Computed values

| Compound | Space group | Theory | Remark | Result |
|---|---|---|---|---|
| brownmillerite-type GaFeCa2O5 | - | r²SCAN+U and HSE06 | - | frequency ω of the strongest infrared-active mode 313 cm-1; infrared intensity IIR of the strongest IR-active phonon 1121 km/mol; summed IR intensity ΣI_IR 7331 km/mol; highest LO frequency of the IR-active modes 755 cm-1 |
| monoclinic V2O3F3 | Cm, #8 | r²SCAN+U+rVV10 | - | mean V Bader volume 6.7 Å3; mean O Bader volume 13.3 Å3; mean F Bader volume 12.9 Å3 |
| tetragonal Au4Pt2Sr | I4/mmm, #139 | r2SCAN | - | orbital-resolved DOS at EF for Sr 4d (eV⁻¹ per Sr atom) 0.24; orbital-resolved DOS at EF for Pt 5d (eV⁻¹ per Pt atom) 0.62; orbital-resolved DOS at EF for Au 5d (eV⁻¹ per Au atom) 0.11 |
| ScRuSn2 | Pnnm | r2SCAN | - | volume 20.0 Å³ per atom |
| trigonal DySrCsBr6 | P-31c, #163 | r²SCAN+rVV10 | 4f levels left out | ΔE_hull 53 meV per atom; density 3.84 g/cm^3 |
| In2GaP3 | Immm | r2SCAN | - | formation energy -0.04 eV per atom |
| monoclinic Lu3GdS6 | P21/m, #11 | r2SCAN | - | root-mean-square displacement of gadolinium atoms along a at 298 K 0.083 Å; u_rms(Gd) along b at 298 K 0.077 Å; r.m.s. amplitude of thermal vibration of Gd along the c-axis at T = 298 K 0.085 Å; root-mean-square displacement of lutetium atoms along a at 298 K 0.088 Å; u_rms(Lu) along b at 298 K 0.081 Å; r.m.s. amplitude of thermal vibration of Lu along the c-axis at T = 298 K 0.083 Å |
| Ca2ZnAl2 | C2/m | r2SCAN | - | calculated electronic band gap 0.00 eV |